With r²SCAN+D4, we obtain for LiOH·H2O (space group Cmc21, No. 36) a unit-cell volume (Z = 4) of 178.3 Å³. With MACE-MPA-0 (machine-learned potential), we obtain for Pt3Zn5 (space group Pmm2) a unit-cell volume of 117.9 Å³ and a number of atoms in the cell of 8. Calculations on VPd9Al2 intermetallic (space group P4/mmm, No. 123) with r2SCAN yield a unit-cell volume of 173.8 Å³ and a number of formula units Z of 1. With HSE06, we obtain for Ag2HgSiS2Se2 (space group Fmm2, No. 42) a unit-cell volume (32 atoms) of 776.9 Å³. Calculations on CaYbI4 (space group P2/m) with r²SCAN+rVV10 yield a unit-cell volume (Z = 1) of 239.5 Å³ and a volume per atom of 39.91 Å³. Calculations on the tin carbide Sn3C (space group P63mc, No. 186) with PET-MAD-S 1.6 (machine-learned potential) yield a unit-cell volume (Z = 2) of 192.2 Å³. With PBEsol, we obtain for the thallium copper tin sulfide Tl2Cu2SnS4 (space group Ibam, No. 72) a unit-cell volume of 789.1 Å³ and a number of atoms in the cell of 36. With HSE06+D3, we obtain for C12H4N2Se2 (space group P-1) a unit-cell volume (40 atoms) of 541.3 Å³. With HSE06, we obtain for NaBaSnTaO6 (space group F-43m, No. 216) a unit-cell volume of 525.2 Å³ and a number of atoms in the cell of 40. Calculations on Mg2ZrAg intermetallic (space group I4/mmm, No. 139) with r2SCAN yield a unit-cell volume of 324.4 Å³, a number of formula units Z of 4 and a volume per atom of 20.27 Å³. With BEEF-vdW, we obtain for Fe2Al3Si (space group Fd-3m) a unit-cell volume of 1242 Å³, a number of formula units Z of 16 and a volume per atom of 12.94 Å³. With PBEsol, we obtain for the strontium indium niobium oxide Sr2InNbO6 (space group P21/c, No. 14) a unit-cell volume (Z = 2) of 265.6 Å³. With r2SCAN, we obtain for the aluminum phosphide Al9P (space group Pm, No. 6) a unit-cell volume of 352.4 Å³, a number of formula units Z of 2 and a volume per atom of 17.62 Å³. With PET-OMat-S (machine-learned potential), we obtain for Ni3Cu (space group R-3m) a unit-cell volume (hexagonal axes, 12 atoms) of 131.8 Å³ and a volume per atom of 10.98 Å³. Calculations on MgNiSi2O6 (space group C2/c) with r²SCAN+U yield a unit-cell volume of 401.6 Å³, a number of atoms in the cell of 40 and a volume per atom of 10.04 Å³. Calculations on Ta5Pb intermetallic (space group Cmmm, No. 65) with HSEsol yield a unit-cell volume (12 atoms) of 220.3 Å³. Calculations on PtCu5 intermetallic (space group P-62m, No. 189) with r2SCAN yield a unit-cell volume (Z = 1) of 73.34 Å³ and a volume per atom of 12.22 Å³. With HISS, we obtain for the lanthanum copper bismuth sulfide La2CuBiS5 (space group Ima2, No. 46) a unit-cell volume (Z = 4) of 785.5 Å³. With PBE, we obtain for CrW3C2N2 (space group Fmm2, No. 42) a unit-cell volume of 315.2 Å³ and a number of formula units Z of 4. With LDA, we obtain for the cadmium mercury selenide Cd3HgSe4 (space group R3m, No. 160) a unit-cell volume (hexagonal axes) of 661.1 Å³ and a number of formula units Z of 3. Calculations on the rubidium indium chromium iodide Rb2InCrI6 (space group P-1, No. 2) with r2SCAN yield a unit-cell volume of 831.4 Å³ and a number of atoms in the cell of 20. With PBEsol, we obtain for Cd4PbSn3S8 (space group Pmm2) a unit-cell volume of 350.4 Å³, a number of formula units Z of 1 and a volume per atom of 21.90 Å³. With PBEsol, we obtain for SnSi7 (space group I-42m) a unit-cell volume (16 atoms) of 345.2 Å³. With r2SCAN, we obtain for Fe3Co2Al intermetallic (space group P-3m1, No. 164) a unit-cell volume of 69.42 Å³ and a number of atoms in the cell of 6.